Calculated properties

With vdW-DF2, we obtain for Ba₂HFCl₂ in P-4m2, tetragonal a lowest zone-centre optic mode frequency (negative when imaginary) of 76.90 1/cm. Calculations on Zn3PdAg in C2/c (at 5 GPa) with DFT-PBEsol yield a lowest zone-centre optic mode frequency (negative when imaginary) of 52.17 1/cm. With DFT-r2SCAN, we obtain for CaAgP in P63/mmc a lowest zone-centre optic mode frequency (negative when imaginary) of 50.75 1/cm. With HSE06+D3(BJ), we obtain for CN₆O in Pnma, orthorhombic a lowest zone-centre optic mode frequency (negative when imaginary) of 17.79 1/cm. Calculations on CdHgTe₂ in Pmm2, orthorhombic with DFT-PBEsol yield a lowest zone-centre optic mode frequency (negative when imaginary) of 20.26 1/cm. With DFT-PBEsol, we obtain for YSc₃O₈ in Cm, monoclinic (-0.8% biaxial strain in the (010) plane) a lowest zone-centre optic mode frequency (negative when imaginary) of 151.2 1/cm, a relative permittivity ε_r (electronic contribution, averaged over directions) of 4.741 and an isotropically averaged refractive index n(λ → ∞) of 2.177. Calculations on Ca₂OS in R-3m, rhombohedral with PET-OMat-S (machine-learned potential) yield a lowest zone-centre optic mode frequency (negative when imaginary) of 153.2 1/cm, an average κ_L at 300 K of 3.882 W m-1 K-1, a phonon thermal conductivity κ_ph in the plane normal to c at 300 K of 3.358 W m-1 K-1, a c-axis component of the lattice thermal conductivity tensor at 300 K of 4.930 W m-1 K-1 and an average lattice thermal conductivity of the isotopically pure crystal at 300 K of 3.917 W m-1 K-1. With DFT-HSE06, we obtain for SbTlF6 in R-3 a lowest zone-centre optic mode frequency (negative when imaginary) of 19.01 1/cm.